{"formula": "K2Mg6Pb3", "sg": "P-62m", "xc": "r²SCAN", "total spin moment per formula unit [μB]": 0.00}
{"formula": "TiRh2Be", "sg": "Fm-3m", "xc": "r²SCAN", "total spin moment per formula unit [μB]": 0.00}